- BaSr2PbO5 (Immm): r2SCAN electrons per atom (filled shells, O 2p) 5.2, band centre from the valence band top (filled shells, O 2p) -1.41 eV